| Compound | Functional | Remark | ε(0) |
|---|---|---|---|
| aluminum lanthanum hafnium silicon oxynitride glass (La/(Al+La+Hf+Si) = 0.33, Hf/(Al+La+Hf+Si) = 0.21, Si/(Al+La+Hf+Si) = 0.07, N/(N+O) = 0.28) | r2SCAN | a learned potential made the glass | 16.9 |
| silicon boron oxynitride glass (B/(Si+B) = 0.24, N/(N+O) = 0.08) | r2SCAN | a learned potential made the glass | 3.76 |
| Zn0.64Al0.36O1.18 glass | r2SCAN | a learned potential made the glass | 9.837 |